First-principles data

According to PBEsol, CaZn3O4 in R-3m has a volume of the unit cell (hexagonal axes, Z = 3) of 254.3 Å³.
According to HSE06, Ge<sub>2</sub>Si<sub>3</sub> in Cm, monoclinic has a volume of the unit cell of 422.8 Å³ and a number of formula units Z of 4.
According to r2SCAN, PdF2-type NiF2 in Pa-3 has a volume of the unit cell of 120.6 Å³ and a number of formula units Z of 4.
At the vdW-DF2 level, CdCaO<sub>2</sub> in P4/mmm, tetragonal shows a volume of the unit cell (4 atoms) of 58.25 Å³.
According to MACE-MPA-0 (machine-learned potential), Pb<sub>6</sub>O in P-31c, trigonal has a volume of the unit cell (Z = 2) of 388.9 Å³ and a volume per atom of 27.78 Å³.
At the MACE-MPA-0+D3(BJ) (machine-learned potential) level, Bi<sub>2</sub>TeO<sub>6</sub> in Aea2, orthorhombic shows a volume of the unit cell (Z = 4) of 502.2 Å³.
At the PET-OMat-S (machine-learned potential) level, SnBe<sub>2</sub>SiPAs<sub>3</sub> in P1, triclinic shows a volume of the unit cell (8 atoms) of 162.6 Å³.
According to r2SCAN, AlGaSrO<sub>4</sub> in P1, triclinic has a volume of the unit cell of 394.2 Å³ and a number of atoms in the cell of 28.
At the HSE12+SOC level, MoTi<sub>3</sub>N<sub>2</sub> in Imma, orthorhombic shows a volume of the unit cell (24 atoms) of 286.8 Å³.
At the PET-OMat-S (machine-learned potential) level, TaGe in F-43m, cubic shows a volume of the unit cell (Z = 4) of 199.5 Å³.
At the rev-vdW-DF2 level, AlGaN<sub>2</sub> in R-3m, rhombohedral shows a volume of the unit cell (hexagonal axes) of 109.3 Å³, a number of formula units Z of 3 and a volume per atom of 9.107 Å³.
According to r2SCAN, AgInO in P4<sub>2</sub>22, tetragonal has a volume of the unit cell of 244.5 Å³ and a number of formula units Z of 4.